Q: What does optB88-vdW give for Ag2Ba3P4 (space group C2/m, No. 12) (remark: doubtful)?
A: The mean density of states in a window of roughly ±0.2 eV centred on E_F is 0.304 states/eV per atom.